DFT results

Tl₅Se₂Br in I4/mcm, tetragonal by r2SCAN meta-GGA => density 8.35 g/cm³, energy above competing phases -3 meV/atom, cohesive energy 2.69 eV/atom
potassium germanium triiodide (KGeI₃) in R3c, rhombohedral by r2SCAN+rVV10 => density 4.01 g/cm³, energy above competing phases 36 meV/atom, cohesive energy 2.70 eV/atom
NiIr in P63/mmc by r2SCAN meta-GGA => density 16.35 g/cm³, cohesive energy 5.85 eV/atom, states at Fermi level 1.035 per eV per atom
hexaboron monoxide (B₆O) in R3̄m, rhombohedral by DFT (PBEsol) => density 2.631 g/cm³, mean distance to the nearest neighbour 1.575 Å, lattice constant a 5.371 Å, lattice constant c 12.26 Å, mean distance from the O site to its 3 nearest neighbours 1.487 Å [measured: density 2.64 g/cm³ (B4C type, powder), a = 5.367, c = 12.325 Å]
Na₂LaIO₆ in R3̄, rhombohedral by r2SCAN+rVV10 => density 4.95 g/cm³, cohesive energy 4.34 eV/atom
CsBa₂I₅ in P2₁/c, monoclinic by r2SCAN+rVV10 => density 4.80 g/cm³, energy above competing phases -18 meV/atom, cohesive energy 3.58 eV/atom [measured: density 4.8 g/cm³]
Bi₃InS₆ in R3m, rhombohedral by r2SCAN+rVV10 => density 6.15 g/cm³, energy above competing phases 42 meV/atom, cohesive energy 3.37 eV/atom
Ho4OsCd3 in Im-3m by r2SCAN meta-GGA => density 10.61 g/cm³, energy above competing phases 94 meV/atom, states at Fermi level 0.51 per eV per atom
CaY₃Co₂ in P3m1, trigonal by r2SCAN meta-GGA => density 4.16 g/cm³, energy above competing phases 36 meV/atom, cohesive energy 4.03 eV/atom, states at Fermi level 0.50 per eV per atom
LaAu₂Ge₂ in I4/mmm, tetragonal by r2SCAN meta-GGA => density 10.75 g/cm³, cohesive energy 4.35 eV/atom, states at Fermi level 0.27 per eV per atom
Hf₂AsN in P6₃/mmc, hexagonal by r2SCAN meta-GGA => density 12.15 g/cm³, cohesive energy 6.51 eV/atom, states at Fermi level 0.144 per eV per atom
HfWC in P3m1, trigonal by DFT (PBEsol) => density 15.04 g/cm³, mean distance to the nearest neighbour 2.171 Å, lattice constant a 3.093 Å, lattice constant c 4.989 Å, mean distance from the W site to its 3 nearest neighbours 2.139 Å